Computed values

With RPBE, we obtain for a Hf$_3$Se$_2$(001) slab [I4/mmm, no. 139] (slab: large) a hydrogen adsorption energy calculated with the RPBE functional of 0.74 eV, a chlorine adsorption energy calculated with the RPBE functional of -0.21 eV and a difference in energy of adsorption (H minus Cl) at the GGA-RPBE level of 0.96 eV. Calculations on the (111) surface of TaNi6Be [Fm-3m] with RPBE yield a hydrogen adsorption energy calculated with the RPBE functional of -0.68 eV, a nitrogen adsorption energy calculated with the RPBE functional of -0.11 eV and a difference in energy of adsorption (H minus N) at the GGA-RPBE level of -0.57 eV. With RPBE, we obtain for a Fe$_3$Ni$_{20}$B$_6$(111) slab [Fm$\bar{3}$m, no. 225] a hydrogen adsorption energy calculated with the RPBE functional of -0.49 eV, an energy of adsorption of OH (GGA-RPBE) of -0.01 eV and a DFT-RPBE adsorption energy of atomic hydrogen minus that of OH of -0.48 eV. Calculations on a 1T-RhTe$_2$(0001) slab [P$\bar{3}$m1, no. 164] with RPBE yield a hydrogen adsorption energy calculated with the RPBE functional of 0.55 eV, a nitrogen adsorption energy calculated with the RPBE functional of 2.78 eV and a difference in energy of adsorption (H minus N) at the GGA-RPBE level of -2.229 eV. With RPBE, we obtain for a W$_2$P(001) slab [P4/nmm, no. 129] (slab: large) a hydrogen adsorption energy calculated with the RPBE functional of 0.12 eV, a chlorine adsorption energy calculated with the RPBE functional of 0.02 eV and a difference in energy of adsorption (H minus Cl) at the GGA-RPBE level of 0.09 eV. Calculations on a Hf$_3$As$_2$(013) slab [Pnma, no. 62] with RPBE yield a hydrogen adsorption energy calculated with the RPBE functional of -1.115 eV. With RPBE, we obtain for a Ni$_6$Ge$_3$Sb(010) slab [Amm2, no. 38] a hydrogen adsorption energy calculated with the RPBE functional of -0.25 eV, a sulfur adsorption energy calculated with the RPBE functional of -0.86 eV and a difference in energy of adsorption (H minus S) at the GGA-RPBE level of 0.62 eV. Calculations on a CuNi(CN)$_4$(001) slab [Cmcm, no. 63] with RPBE yield a hydrogen adsorption energy calculated with the RPBE functional of -0.25 eV. With RPBE, we obtain for a 1T-TiSeS(0001) slab [P3m1, no. 156] a hydrogen adsorption energy calculated with the RPBE functional of 0.54 eV.